DFT results

Gd2HfCu9 (R-3m, No. 166) by PBE+U -> volume of the conventional unit cell (hexagonal axes) 589.3 Å³, number of atoms in the cell 36, volume per atom 16.37 Å³
InLi7O4 (C2/m, No. 12) by MACE-MPA-0 (machine-learned potential) -> volume of the conventional unit cell (24 atoms) 313.1 Å³
In6PAs3Sb2 (P3m1, No. 156) by r2SCAN+D4 -> volume of the conventional unit cell 358.6 Å³, number of formula units Z 1
Ta7W (Cmmm) by PBEsol -> volume of the conventional unit cell (16 atoms) 277.9 Å³
N-phase sodium metaniobate by PBE -> volume of the conventional unit cell (hexagonal axes, Z = 6) 371.6 Å³, volume per atom 12.39 Å³
SiSn (Pm-3m, No. 221) by PBEsol -> volume of the conventional unit cell (2 atoms) 40.87 Å³
Sr2RhPt3Bi4 (P-4m2, No. 115) by r2SCAN+rVV10 -> volume of the conventional unit cell (Z = 1) 249.6 Å³
Sr2TaZrO6 (R-3) by r2SCAN -> volume of the conventional unit cell (hexagonal axes, Z = 3) 405.6 Å³
Hf4CN2 (I4/mmm, No. 139) by r2SCAN -> volume of the conventional unit cell (Z = 2) 188.5 Å³
Ti2O3F2·4H2O (C2/m, No. 12) by r2SCAN+rVV10 -> volume of the conventional unit cell 362.5 Å³, number of atoms in the cell 38
HfPdAgAl (F-43m, No. 216) by HISS+SOC -> volume of the conventional unit cell (Z = 4) 270.7 Å³
SrOs3RhB4 (I-4) by r2SCAN -> volume of the conventional unit cell (Z = 8) 870.5 Å³
Cs4KF5 (C2/m, No. 12) by PBEsol -> volume of the conventional unit cell 477.1 Å³, number of atoms in the cell 20, volume per atom 23.86 Å³
YAlI6 (Fdd2, No. 43) by r2SCAN+rVV10 -> volume of the conventional unit cell 2500 Å³, number of formula units Z 8
SrReO3 (C2/m) by r2SCAN -> volume of the conventional unit cell 306.2 Å³, number of formula units Z 4
HgHI (P1) by PET-OMAD-S+D3(BJ) (machine-learned potential) -> volume of the conventional unit cell 155.4 Å³, number of formula units Z 2